With HSE06 hybrid DFT, we obtain for GaAlSSe2 [Cc] (-3% biaxial strain in the (001) plane) a lowest optical-branch frequency at the BZ center (negative for an imaginary mode) of 66.64 cm⁻¹.

With MACE-MPA-0 (machine-learned potential), we obtain for Ti2PtAg [P4/mmm] a lowest optical-branch frequency at the BZ center (negative for an imaginary mode) of 69.82 cm⁻¹.

With DFT (PBEsol), we obtain for monoclinic Al₄GaBN₆ [Cm] a lowest optical-branch frequency at the BZ center (negative for an imaginary mode) of -209.3 cm⁻¹, an ε∞ (isotropic average) of 4.943 and a static refractive index n(0) averaged over directions of 2.223.

With PET-MAD-S 1.6 (machine-learned potential), we obtain for cubic AuHfF₆ [Fm3̄m] a lowest optical-branch frequency at the BZ center (negative for an imaginary mode) of -55.34 cm⁻¹.

With MACE-MPA-0 (machine-learned potential), we obtain for rhombohedral Ni₃PtO₆ [R3] (under biaxial strain of +3% in the (0001) plane, other dimensions fixed) a lowest optical-branch frequency at the BZ center (negative for an imaginary mode) of 143.8 cm⁻¹.

With Stillinger-Weber (force field), we obtain for HgZnSe2 [Cm] (at 4 GPa) a lowest optical-branch frequency at the BZ center (negative for an imaginary mode) of 50.87 cm⁻¹.

Calculations on trigonal MoWSSe₃ [P3m1] with GFN1-xTB (tight binding) (remark: doubtful: it relaxed to a cell whose proportions differ from the given one's by over 8%) yield a lowest optical-branch frequency at the BZ center (negative for an imaginary mode) of 22.11 cm⁻¹.

Calculations on rhombohedral Sc₂TeS [R3m] (under biaxial strain of +2% in the (112̄0) plane, other dimensions fixed) with DFT (PBEsol) yield a lowest optical-branch frequency at the BZ center (negative for an imaginary mode) of 134.0 cm⁻¹.

With DFT (PBEsol), we obtain for tetragonal PtNi [P4/mmm] (fixed RuPt cell) a lowest optical-branch frequency at the BZ center (negative for an imaginary mode) of 131.5 cm⁻¹.

With HSE06+D3, we obtain for C2F4 [P21/c] (at 2 GPa) a lowest optical-branch frequency at the BZ center (negative for an imaginary mode) of 67.03 cm⁻¹.

Calculations on tetragonal Ga₃Cu₁₂Ir [P4/mmm] with SevenNet-0 (machine-learned potential) yield a lowest optical-branch frequency at the BZ center (negative for an imaginary mode) of 36.16 cm⁻¹.

With r2SCAN meta-GGA, we obtain for Ga5Al3Sb4As4 [Amm2] (+3% uniaxial strain along [100], other dimensions held) a lowest optical-branch frequency at the BZ center (negative for an imaginary mode) of 53.85 cm⁻¹.

With r²SCAN+D3(BJ), we obtain for monoclinic PtCl₃I [C2/m] (-2.4% (001) biaxial strain) a lowest optical-branch frequency at the BZ center (negative for an imaginary mode) of 59.95 cm⁻¹.

Calculations on rhombohedral NiV₃Ta₂ [R3̄m] with r2SCAN meta-GGA yield a lowest optical-branch frequency at the BZ center (negative for an imaginary mode) of 129.3 cm⁻¹.

With PET-OMat-S+D3(BJ) (machine-learned potential), we obtain for NaBO2 [Cmc21] (+3% uniaxial strain along [010], other dimensions held) (remark: doubtful: it relaxed to a cell whose proportions differ from the given one's by over 8%) a lowest optical-branch frequency at the BZ center (negative for an imaginary mode) of 52.92 cm⁻¹.

With HSE06 hybrid DFT, we obtain for rhombohedral Zn₃Mg₂S₄Te [R3m] (-1.5% (0001) biaxial strain) a lowest optical-branch frequency at the BZ center (negative for an imaginary mode) of 28.83 cm⁻¹.